Simulation summary

compound, space group, method, cell volume (2 atoms) [Å³]
tetragonal AgCd, P4/mmm, CHGNet 0.3.0 (machine-learned potential), 39.01